Calculated properties

Task: estimate the DD-r2SCANH result for monoclinic BaO8P2Si (No. 12) (under 3 GPa pressure).
Answer: computed band gap 9.70 eV

Task: estimate the r2SCAN with HSE06 band edges result for Mo3Cr/amorphous ZrO2 (remark: a learned potential made the glass; doubtful).
Answer: p-type Schottky barrier height 3.846 eV

Q: What does r2SCAN+rVV10 give for BiS2 (P21)?
A: The computed band gap of the nonpolar reference structure is 1.01 eV.

Q: What does PBE0 give for monoclinic ordered In0.125Al0.875P (No. 8)?
A: The computed widest DOS gap near the Fermi level E_F is 2.423 eV and the computed energy of the lowest unoccupied state relative to the highest occupied state is 2.423 eV.

Task: estimate the r2SCAN meta-GGA result for tetragonal Al2Au2Tb (No. 129).
Answer: Tb 5d partial density of states at the Fermi level per eV per Tb atom 0.83, Au 5d partial density of states at the Fermi level per eV per Au atom 0.091 and Al 3p partial density of states at the Fermi level per eV per Al atom 0.36

Task: estimate the r2SCAN meta-GGA result for ZrZn12 (I4/mmm) (remark: metallic, and in good metals electrons carry most of the heat).
Answer: ratio of bulk to shear moduli (K/G) 1.72, longitudinal acoustic velocity 4.97 km/s, shear sound velocity 2.85 km/s, mean sound velocity v_m 3.16 km/s, T_D 385 K and minimum lattice thermal conductivity 0.99 W m⁻¹ K⁻¹

Task: estimate the r2SCAN shifted to the HSE06 gap+SOC result for orthorhombic SbTlZn (No. 62).
Answer: computed absorption edge offset above E_g 0.40 eV, absorption threshold for vertical transitions at α = 10 μm⁻¹ 0.85 eV, optical absorption coefficient for vertical transitions at a wavelength of 589 nm 86 per μm and limiting efficiency of a 0.5-micrometre-thick solar cell based on the direct absorption spectrum 0.2 %

Q: What does CCSD(T) embedded in RPA+ give for interstitial P diffusion in diamond-cubic germanium (singly positive) (remark: The program warned of gap_may_close)?
A: The migration barrier in all three dimensions is 0.35 eV.

Q: What does r2SCAN meta-GGA give for the cubic MgS4Yb2 (110) surface (No. 227) (YbS1.5 (out of YbS2) termination above YbMgS2 and, on the other side, 0.5 S (out of YbS2) termination above YbMgS2)?
A: The average surface energy is 0.80 J m-2 and the isotropic part of the mean tensile surface stress is 0.4 N/m.

Task: estimate the r2SCAN meta-GGA result for tetragonal ordered Hf0.5Zr2.5Ru2 (No. 123).
Answer: avg. Im ε_inter for λ from 800 to 2500 nm 41

Q: What does r2SCAN meta-GGA give for tetragonal HfInPtRh (No. 119)?
A: The asymmetry parameter η of the Hf EFG tensor is 0.00, the main component V_zz of the EFG tensor at Rh is -6.75 ×10²¹ V/m² and the asymmetry parameter η of the Rh EFG tensor is 0.00.

Q: What does r2SCAN meta-GGA give for hexagonal LaPdSb (No. 194)?
A: The mass per unit volume is 7.95 g/cm3, the ΔE vs. competing phases is -95 meV/atom, the cohesive energy (E_coh) is 4.79 eV atom⁻¹ and the density of states at the Fermi energy is 0.18 per eV per atom.

Task: estimate the AM05 result for Cr5Ir (P4/mmm) (+3% biaxial strain in the (001) plane, other dimensions held) (remark: doubtful).
Answer: density of states N(E) averaged over approximately E_F ± 0.2 eV 0.970 states/eV per atom

Task: estimate the r2SCAN meta-GGA result for half-Heusler lithium zinc arsenide.
Answer: computed band gap 1.22 eV
As measured, it has a band gap of 1.5 eV (direct).

Task: estimate the optB86b-vdW result for rhombohedral ordered Sn0.25Ge0.75 (No. 160).
Answer: enthalpy of formation 0.04 eV atom⁻¹

Q: What does r2SCAN meta-GGA give for the (010) surface of InAuAs2 (C2/m) (7.4 Å film)?
A: The density of states N(E) averaged over approximately E_F ± 0.2 eV is 0.397 states/eV per atom.